Task: estimate the r2SCAN meta-GGA result for Zr4C3N (R-3m).
Answer: cell volume V (hexagonal axes, Z = 3) 308.4 Å³ and volume per atom 12.85 Å³

Task: estimate the MACE-MPA-0 (machine-learned potential) result for Al5Cu (C2/m).
Answer: cell volume V (Z = 2) 186.7 Å³

Q: What does DFT (PBEsol) give for Ba2BiI (R-3m)?
A: The cell volume V (hexagonal axes, 12 atoms) is 536.3 Å³.

Task: estimate the r2SCAN meta-GGA result for Co2Si2Zr (I4/mmm).
Answer: cell volume V (10 atoms) 132.8 Å³

Task: estimate the r2SCAN meta-GGA result for O6Os2Sr (P-31m).
Answer: cell volume V (Z = 1) 125.0 Å³ and volume per atom 13.89 Å³

Q: What does r²SCAN+U give for Co2NiO6Re (R3)?
A: The cell volume V (hexagonal axes) is 312.9 Å³ and the number of formula units Z is 3.

Q: What does r2SCAN meta-GGA give for YCr2B6 (Immm)?
A: The cell volume V is 165.4 Å³, the number of atoms in the cell is 18 and the volume per atom is 9.190 Å³.

Task: estimate the DFT (PBE) result for HfIn2MgO6 (P-6m2).
Answer: cell volume V 131.2 Å³ and number of formula units Z 1

Task: estimate the r2SCAN meta-GGA result for Hg2OS (I-42d).
Answer: cell volume V 345.7 Å³, number of atoms in the cell 16 and volume per atom 21.61 Å³

Q: What does CHGNet 0.3.0 (machine-learned potential) give for PtSTe (F-43m)?
A: The cell volume V is 1194 Å³ and the number of formula units Z is 16.

Task: estimate the PET-OMat-S (machine-learned potential) result for CoCuInPd (F-43m).
Answer: cell volume V (16 atoms) 234.3 Å³

Q: What does HSE06 hybrid DFT give for HfGe3O8 (C2/m)?
A: The cell volume V is 241.7 Å³, the number of formula units Z is 2 and the volume per atom is 10.07 Å³.

Task: estimate the rev-vdW-DF2 result for BaPbI (R-3m).
Answer: cell volume V (hexagonal axes, Z = 6) 817.8 Å³

Q: What does PET-OMAD-S (machine-learned potential) give for alpha-cesium chloride (Pm-3m)?
A: The cell volume V (Z = 1) is 67.08 Å³.

Task: estimate the r²SCAN+U result for K18Ni10O40Sn11 (P1).
Answer: cell volume V 1061 Å³ and number of atoms in the cell 79

Q: What does MACE-MPA-0 (machine-learned potential) give for AlO3Sc (C2/m)?
A: The cell volume V is 231.2 Å³ and the number of atoms in the cell is 20.

Task: estimate the DFT (PBEsol) result for Mg6S5Se (P31m).
Answer: cell volume V 277.0 Å³, number of formula units Z 1 and volume per atom 23.08 Å³

Q: What does r²SCAN+rVV10 give for C13H16F3NO (P-1)?
A: The cell volume V (68 atoms) is 623.6 Å³.

Task: estimate the HSE06 hybrid DFT result for RbLiTiF6 (P312).
Answer: cell volume V 145.8 Å³ and number of formula units Z 1

Task: estimate the DFT (PBEsol) result for HfS2Si2Zr (Imma).
Answer: cell volume V (24 atoms) 393.1 Å³ and volume per atom 16.38 Å³

Q: What does r2SCAN meta-GGA give for PdRu7Si4 (I-42m)?
A: The cell volume V (24 atoms) is 351.2 Å³ and the volume per atom is 14.63 Å³.

Task: estimate the DFT (PBE) result for O6Pb2RuZr (Pmm2).
Answer: cell volume V (Z = 1) 138.1 Å³

Task: estimate the HSE06 hybrid DFT result for La2O5Pd2 (P42/m).
Answer: cell volume V (Z = 2) 251.3 Å³ and volume per atom 13.96 Å³

Task: estimate the r²SCAN+rVV10 result for (HXe)(CN) (R3m).
Answer: cell volume V (hexagonal axes) 282.7 Å³, number of formula units Z 3 and volume per atom 23.56 Å³

Task: estimate the r2SCAN meta-GGA result for WSi35C36 (P3m1).
Answer: cell volume V (Z = 1) 751.7 Å³

Q: What does EAM (force field) give for Co2Pd (I4/mcm)?
A: The cell volume V is 163.7 Å³ and the number of atoms in the cell is 12.

Task: estimate the DFT (PBEsol) result for InN2Zr (R-3m).
Answer: cell volume V (hexagonal axes, 12 atoms) 149.6 Å³

Task: estimate the r2SCAN meta-GGA result for Sc3NS2 (Immm).
Answer: cell volume V 186.6 Å³ and number of atoms in the cell 12

Q: What does DFT (PBEsol) give for CdO3Sb (R3)?
A: The cell volume V (hexagonal axes) is 404.9 Å³ and the number of formula units Z is 6.

Q: What does r2SCAN meta-GGA give for FeTe4Zn3 (P-42m)?
A: The cell volume V (Z = 1) is 228.9 Å³.

Q: What does DFT (PBE) give for sodium peroxide (NaO) (P4/mmm)?
A: The cell volume V (2 atoms) is 22.07 Å³ and the volume per atom is 11.04 Å³.

Task: estimate the PBEsol+U result for GeP4SiZn2 (I-4).
Answer: cell volume V 305.6 Å³ and number of formula units Z 2